Computed values

| crystal | space group | system | theory | remark | result |
|---|---|---|---|---|---|
| In3RhMgBa | Pmma | - | DFT (r2SCAN) | - | avg. Bader charge (Ba) 1.19 e; avg. Bader charge (Mg) 1.51 e; avg. Bader charge (Rh) -1.61 e; avg. Bader charge (In) -0.36 e |
| IrTbSi3 | I4mm | - | r2SCAN + spin-orbit coupling | The undoped crystal's own electrons and holes change the coefficient by 10 μV/K or more up to 10²¹ per cm³ at 300 K, up to 10²¹ at 600 K and up to 10²¹ at 900 K, and the second set's often at heavier doping and lower temperature too. Those values hang on the overlap, and on giving electrons and holes the same relaxation time. In the DFT code and without spin-orbit coupling, HSE06 gives these bands no gap | intrinsic Saa(300 K) 2 uV/K; intrinsic Saa(600 K) 2 uV/K; intrinsic Saa(900 K) 1 uV/K; Sc (undoped, 300 K) 4 uV/K; Sc (undoped, 600 K) 7 uV/K; Sc (undoped, 900 K) 12 uV/K |
| BiLi2KCl6 | R-3 | - | r2SCAN+rVV10 | - | shortest Li–Cl bond length 2.52 Å; shortest Bi–Cl bond length 2.71 Å; shortest K–Cl bond length 3.11 Å |
| CuRhWNb | Pmm2 | - | BEEF-vdW | - | mean atomic volume 15.1 Å^3/atom |
| tetragonal ZrSiS(001) on a γ-Sr2GeSe4(100) substrate | - | - | r2SCAN+rVV10 | this method failed a lab check: work of separation | ideal work of separation (W_sep) 0.35 J/m^2 |
| Ga3Ni4Sc2 | Cmce | - | DFT (r2SCAN) | - | n(Sc 3d) per atom summed over filled states 1.8; barycentre of the filled part of the Sc 3d band referenced to the Fermi energy -2.21 eV; n(Ni 3d) per atom summed over filled states 8.9; barycentre of the filled part of the Ni 3d band referenced to the Fermi energy -2.09 eV; n(Ga 4s) per atom summed over filled states 1.2; barycentre of the filled part of the Ga 4s band referenced to the Fermi energy -7.26 eV |
| BaPb2C2O6F2(0001) slab | R-3m | top layer Pb, then CO3, from the bulk band edges | hybrid DFT (HSE06) | - | surface ionization potential 5.95 eV |
| KZn2BO3Cl2 | R32 | n-type conduction | r2SCAN + spin-orbit coupling | - | Seebeck coefficient S at T = 600 K and doping concentration 1e+18 cm⁻³ -495 uV/K; Seebeck coefficient S at T = 600 K and doping concentration 1e+19 cm⁻³ -300 uV/K; Seebeck coefficient S at T = 600 K and doping concentration 1e+20 cm⁻³ -126 uV/K |
| Ca2CN2BrI | Cm | - | DFT (r2SCAN) | - | lowest zone-center optical phonon frequency (negative if imaginary) 59.70 1/cm; direction-averaged optical dielectric constant 3.280; n_avg (long-wavelength limit, mean over directions) 1.811 |
| Mn3Ti(PO4)4 | Pm | - | hybrid DFT (HSE06) | - | theoretical energy gap 1.15 eV |
| 2H-AlAuO2 | - | calculated at 600 K | DFT (r2SCAN) | - | Λ_median of heat-carrying phonons 15 nm; κ-weighted median phonon speed 3.9 km s⁻¹; median relaxation time of heat-carrying phonons 5.5 ps |
| Ta3Mo2B6 | Cmmm | - | DFT (r2SCAN) | - | molybdenum electric field gradient (Vzz) 4.42 ×10²¹ V/m²; electric field gradient asymmetry η at the molybdenum nucleus 0.17; Mo NQCC (absolute value) 2.35 MHz; highest Mo NQR frequency 0.702 MHz |
| Li2GeF6 | P42/mnm | O atom occupying a F lattice site (O_F), Wyckoff position 4f (0.28, 0.28, 0) | r2SCAN with HSE06 band edges | - | number of unpaired electrons (q = +1) 2; number of unpaired electrons (q = 0) 1; number of unpaired electrons (q = -1) 0.00 |
| IrCu8 | I4/mmm | +1.5% uniaxial strain along [110] | DFT-PBEsol | - | DOS within ~0.2 eV of EF 0.476 states/eV per atom; strain energy 0.757 meV atom⁻¹; uniaxial stress σ (positive in tension) 1.308 GPa |
| LaMgGa | Pnma | - | DFT (r2SCAN) | - | mean imaginary part of the interband dielectric function from 800 to 2500 nm 26 |
| Ga6CuAc | P4/mmm | - | DFT (r2SCAN) | - | L* (CIELAB colour) 82; CIELAB a* 0.00; CIE 1976 b* coordinate -3; chroma in the CIE L*a*b* colour space 3 |
| Zr4ScSe8 | R-3m | - | DFT (r2SCAN) | - | reflectance (λ = 450 nm) 26 %; reflectance (λ = 550 nm) 41 %; reflectance (λ = 633 nm) 31 %; reflectance (λ = 650 nm) 30 % |
| fluorite-type NiSi2 | - | (111)-plane biaxial strain: +2.4% | r2SCAN+rVV10 | - | ρ0λ within the basal plane 12.41 10⁻¹⁶ Ω m²; bulk resistivity × MFP, c direction 15.71 10⁻¹⁶ Ω m²; strain energy 14.50 meV atom⁻¹; mean in-plane stress (negative in compression) 6.909 GPa |
| AgO4F | C2/m | - | r2SCAN+rVV10 | - | fluorine electric field gradient (Vzz) 17.0 ×10²¹ V/m²; electric field gradient asymmetry η at the fluorine nucleus 0.01 |
| Al4Cu2Ir | Cmmm | - | DFT (r2SCAN) | - | n(Ir 5d) per atom summed over filled states 8.3; barycentre of the filled part of the Ir 5d band referenced to the Fermi energy -3.75 eV; n(Cu 3d) per atom summed over filled states 9.7; barycentre of the filled part of the Cu 3d band referenced to the Fermi energy -4.23 eV; n(Al 3p) per atom summed over filled states 2.3; barycentre of the filled part of the Al 3p band referenced to the Fermi energy -4.37 eV |
| WO3 | Pbcm | O-site vacancy (V_O), Wyckoff position 4d (0.5, 0.74, 0.25) | DD-RSH-CAM | further charges may be stable; The perfect crystal gains by a distortion that a defect or a carrier set off in another calculation, so it is probably unstable at 0 K, and these numbers are for the undistorted form | (2+/+) thermodynamic transition level above the valence band edge 3.40 eV; (2+/+) thermodynamic transition level below the conduction band edge 0.47 eV |
| Al3Pd2Rh | P-3m1 | - | DFT (r2SCAN) | - | rhodium electric field gradient (Vzz) -0.64 ×10²¹ V/m²; electric field gradient asymmetry η at the rhodium nucleus 0.00; palladium electric field gradient (Vzz) 0.38 ×10²¹ V/m²; electric field gradient asymmetry η at the palladium nucleus 0.00; Pd NQCC (absolute value) 6.01 MHz; highest Pd NQR frequency 1.80 MHz |
| In2CaTe4 | I422 | calculated at 300 K | r2SCAN+rVV10 | - | median heat-carrier speed in the most thermally conductive direction 1.3 km s⁻¹; median relaxation time of heat-carrying phonons along the highest-κ direction 2.9 ps |
| Y11Co4Ga9 | Cmmm | - | DFT (r2SCAN) | - | formation energy -0.50 eV/atom |